formula & space group & theory & remark & result & expt. \\
\hline
Si₂₆Zr₇.₃O₆₆.₇ glass & - & r2SCAN+rVV10 & a learned potential made the glass & mass density ρm 2.850 g/cm3; Young's modulus 69.5 GPa; average coordination number of the cations 4.36; mean bond distance 1.748 Å; formation energy E_f -3.09 eV atom⁻¹ & - \\
Zr₁₈.₇Hf₁₄.₇O₆₆.₇ glass & - & r2SCAN+rVV10 & a learned potential made the glass & mass density ρm 7.278 g/cm3; Young's modulus 141.583 GPa; average coordination number of the cations 6.549; mean bond distance 2.126 Å; formation energy E_f -3.682 eV atom⁻¹ & - \\
Bi₂O₃ & I4̄3m, no. 217 & r2SCAN meta-GGA & - & mass per unit volume 8.91 g/cm3; decomposition energy ΔEd (compound minus competing phases) 277 meV/atom; atomisation energy per atom 3.62 eV atom⁻¹ & Bi2O3 (bismite, P21/c): density 9200 kg/m³, or 9.2 g/cm³ (298 K); Bi2O3 (monoclinic, P21/c): cohesive energy 3.573 eV per atom (0 K) \\
Hf–Si–O–N glass (28 at.% Hf, 9.8 at.% Si, 35.5 at.% O and 26.7 at.% N) & - & r2SCAN+rVV10 & a learned potential made the glass & dens. 8.29 g/cm3 & - \\